Computed values

SevenNet-l3i5 (machine-learned potential) predicts that Sc2GaN3 (Cmc21) (remark: doubtful) has a cell volume of 307.3 Å³ and a number of formula units Z of 4. r2SCAN meta-GGA predicts that Tl$_7$Pb$_5$ (Pmm2, no. 25) has a cell volume of 367.9 Å³ and a number of formula units Z of 1. DFT (PBEsol) predicts that CaNbO3 (Pnma) has a cell volume of 241.3 Å³ and a number of atoms in the cell of 20. r2SCAN meta-GGA gives CsAg$_2$H$_3$ (P$\bar{6}$2m, no. 189) a cell volume (Z = 1) of 126.0 Å³. r2SCAN+rVV10 predicts that PtIn$_2$Br$_6$ (Fm$\bar{3}$m, no. 225) has a cell volume of 1050 Å³ and a number of formula units Z of 4. r2SCAN meta-GGA predicts that Hf$_3$C$_2$Te (P6$_3$/mmc, no. 194) has a cell volume of 189.1 Å³ and a number of formula units Z of 2. PET-OMAD-S (machine-learned potential) predicts that Ag2PdH4 (I4/mmm) has a cell volume (14 atoms) of 139.7 Å³. r2SCAN meta-GGA predicts that HgV$_2$O$_6$ (Amm2, no. 38) has a cell volume of 321.2 Å³ and a number of formula units Z of 2.